MgY8S4 (I4/m) was studied in DFT-PBEsol, where its unit cell volume (Z = 2) equals 647.6 Å³.
Within PET-OMat-S (machine-learned potential), CrFeCoSi (F-43m) is found to have a unit cell volume of 176.2 Å³ and a number of formula units Z of 4.
Within vdW-DF-C09, CuBiS2 (Amm2) is found to have a unit cell volume of 161.1 Å³ and a number of atoms in the cell of 8.
GeSn (I-4m2, No. 119) was studied in DFT-PBE, where its unit cell volume (4 atoms) equals 95.32 Å³.
Within MACE-MPA-0 (machine-learned potential), C₄Mo₃Ti (Cmmm, No. 65) is found to have a unit cell volume (Z = 2) of 165.3 Å³.
Within r2SCAN+rVV10, F₇Na₃Sn (Imma, No. 74) is found to have a unit cell volume of 745.8 Å³ and a number of formula units Z of 4.
GaO₃Sb (Cm, No. 8) was studied in DFT-PBEsol, where its unit cell volume (Z = 2) equals 129.2 Å³.
AlCuIrSc (F-43m, No. 216) was studied in DFT-r2SCAN, where its unit cell volume (Z = 4) equals 238.7 Å³.
Within SCAN, PdPtSc₂ (P4/mmm, No. 123) is found to have a unit cell volume of 69.81 Å³ and a number of atoms in the cell of 4.
Within PET-OMAD-S (machine-learned potential), Zr2InC (R3m) is found to have a unit cell volume (hexagonal axes) of 214.6 Å³, a number of formula units Z of 3 and a volume per atom of 17.88 Å³.
Within DFT-PBEsol, Al₈Nb₂Ni (P4/mmm, No. 123) is found to have a unit cell volume of 169.1 Å³, a number of formula units Z of 1 and a volume per atom of 15.37 Å³.
MnRb₂S₂ (Ibam, No. 72) was studied in r2SCAN+rVV10, where its unit cell volume (20 atoms) equals 573.8 Å³.
AlCIn (F-43m, No. 216) was studied in optB88-vdW, where its unit cell volume equals 202.8 Å³ and its number of atoms in the cell equals 12.
Within PET-OMAD-S+D3(BJ) (machine-learned potential), Lu₃Sb₄Sc (Pm-3m, No. 221) is found to have a unit cell volume (Z = 1) of 204.4 Å³.
Within DFT (LDA), CaGeTe₂ (R-3m, No. 166) is found to have a unit cell volume (hexagonal axes) of 334.4 Å³ and a number of formula units Z of 3.
Within DFT-r2SCAN, YMg2SbO6 (C2/m) is found to have a unit cell volume of 255.8 Å³ and a number of formula units Z of 2.
Within DFT-HSE06, Ge₂Rh₂Th (I4/mmm, No. 139) is found to have a unit cell volume of 178.9 Å³, a number of formula units Z of 2 and a volume per atom of 17.89 Å³.
Within PBE+D3(BJ), B₃GaN₃P (Pmm2, No. 25) is found to have a unit cell volume (Z = 1) of 94.51 Å³.
AlHfIn₃V₂ (Fmm2, No. 42) was studied in PET-OMat-S (machine-learned potential), where its unit cell volume equals 526.2 Å³ and its number of formula units Z equals 4.
BaO₃Zn₂ (Immm, No. 71) was studied in MACE-MPA-0 (machine-learned potential), where its unit cell volume (12 atoms) equals 167.3 Å³ and its volume per atom equals 13.94 Å³.
Within DFT-r2SCAN, silicon carbide (Pnnm, No. 58) is found to have a unit cell volume of 86.81 Å³ and a number of formula units Z of 4.
O₄SZn₂ (P2/c, No. 13) was studied in MACE-MPA-0+D3(BJ) (machine-learned potential), where its unit cell volume (14 atoms) equals 201.2 Å³ and its volume per atom equals 14.37 Å³.
CaSeTe₂Y₂ (Immm, No. 71) was studied in r2SCAN+rVV10, where its unit cell volume (12 atoms) equals 334.2 Å³ and its volume per atom equals 27.85 Å³.
Within DFT-HSE06, As₄CdGeHgSn (I-4, No. 82) is found to have a unit cell volume (16 atoms) of 429.8 Å³.
AgCoSn (I4/mmm, No. 139) was studied in PET-OMat-S (machine-learned potential), where its unit cell volume (12 atoms) equals 206.5 Å³ and its volume per atom equals 17.21 Å³.
Within DFT-r2SCAN, K3Mg2PdF9 (P-3m1) is found to have a unit cell volume (15 atoms) of 203.6 Å³ and a volume per atom of 13.57 Å³.
Within rev-vdW-DF2, MoS₄Sn (P-6m2, No. 187) is found to have a unit cell volume of 119.9 Å³ and a number of formula units Z of 1.
Within r2SCAN+rVV10, C₂₂H₁₀F₈ (P2₁/c, No. 14) is found to have a unit cell volume of 790.4 Å³, a number of atoms in the cell of 80 and a volume per atom of 9.880 Å³.
GeH₆K₂O₆ (R-3, No. 148) was studied in DFT-PBEsol, where its unit cell volume (hexagonal axes) equals 425.4 Å³, its number of formula units Z equals 3 and its volume per atom equals 9.452 Å³.
Within DFT-PBEsol, CoIr₂Mo (Cmcm, No. 63) is found to have a unit cell volume of 212.4 Å³, a number of atoms in the cell of 16 and a volume per atom of 13.28 Å³.
As₇K₄Li₃O₄₂Te₇ (P3, No. 143) was studied in DFT-r2SCAN, where its unit cell volume (63 atoms) equals 903.4 Å³.
Within DFT-r2SCAN, SiWZr (P4/nmm, No. 129) is found to have a unit cell volume of 103.1 Å³ and a number of formula units Z of 2.